Calculated properties

Calculations on electrons trapped by the film itself in non-crystalline AlN (atomic ratio Al:N = 50:50) (mean value for the sites sampled) with r2SCAN meta-GGA (remark: the same calculation in HSE06 failed its lab check in oxides; a learned potential made the glass) yield an E(0/-) - E_VBM of 2.66 eV, an E(-/2-) - E_VBM of 2.58 eV and an E(0/2-) - E_VBM of 2.62 eV.
With PBE0, we obtain for interstitial H in theta-Al2O3 in C2/m an E(+/-) - E_VBM of 4.74 eV.
With HSE06 hybrid DFT, we obtain for F substituting for Te in monoclinic Ag₂CdGeSe₂Te₂ in C2 an E(+/0) - E_VBM of 0.79 eV and an E_CBM - E(+/0) of 0.01 eV.
With r2SCAN with HSE06 band edges, we obtain for Sm on Na's site in Na2CuH3 in Cmce (site 8f at 0 0.05 0.15) (remark: 4f levels left out) an E(-/2-) - E_VBM of 3.64 eV and an E_CBM - E(-/2-) of 0.00 eV.
With DD-RSH-CAM, we obtain for vanadium substituting for Zr in t-O₂Zr an E(2-/3-) - E_VBM of 6.35 eV and an E_CBM - E(2-/3-) of 0.31 eV.
Calculations on a Cu-on-Zr antisite defect in orthorhombic CuInSe₃Zr in Cmcm with DD-RSH-CAM (remark: further charges may be stable) yield an E(0/-) - E_VBM of 0.00 eV, an E_CBM - E(0/-) of 0.70 eV, an E(-/2-) - E_VBM of 0.00 eV, an E_CBM - E(-/2-) of 0.70 eV, an E(2-/3-) - E_VBM of 0.00 eV and an E_CBM - E(2-/3-) of 0.70 eV.
With r2SCAN with HSE06 band edges, we obtain for Sc substituting for Mg in monoclinic Mg₂O₈Pt₃ in C2/m an E(+/0) - E_VBM of 2.01 eV, an E_CBM - E(+/0) of 1.04 eV, an E(0/-) - E_VBM of 2.21 eV and an E_CBM - E(0/-) of 0.83 eV.
With DD-RSH-CAM, we obtain for a Ge-on-Mg antisite defect in clinopyroxene GeMgO₃ in C2/c (crystallographic site 4e, x/a = 0, y/b = 0.09, z/c = 0.25) (remark: further charges may be stable) an E(2+/0) - E_VBM of 4.82 eV and an E_CBM - E(2+/0) of 1.81 eV.
Calculations on a defect pair of La substituting for Zr and Y substituting for Zr in zircon (O₄SiZr) with HSE06 hybrid DFT yield an E(0/-) - E_VBM of 0.46 eV, an E_CBM - E(0/-) of 5.99 eV, an E(-/2-) - E_VBM of 0.81 eV and an E_CBM - E(-/2-) of 5.65 eV.
With r2SCAN with HSE06 band edges, we obtain for interstitial Pb in antiferroelectric O₃PbZr an E(4+/2+) - E_VBM of 1.49 eV, an E_CBM - E(4+/2+) of 2.37 eV, an E(-/2-) - E_VBM of 3.03 eV, an E_CBM - E(-/2-) of 0.83 eV, an E(2-/4-) - E_VBM of 3.48 eV and an E_CBM - E(2-/4-) of 0.38 eV.
Calculations on a Sr vacancy defect in monoclinic InO₆Sr₂Ta in C2/m with r2SCAN with HSE06 band edges (remark: further charges may be stable) yield an E(2+/-) - E_VBM of 0.93 eV, an E_CBM - E(2+/-) of 4.80 eV, an E(-/2-) - E_VBM of 1.13 eV and an E_CBM - E(-/2-) of 4.59 eV.
With HSE06 hybrid DFT, we obtain for a Zn vacancy defect in tetragonal BeSe₂Zn in I4̄2d an E(-/2-) - E_VBM of 0.98 eV and an E_CBM - E(-/2-) of 2.63 eV.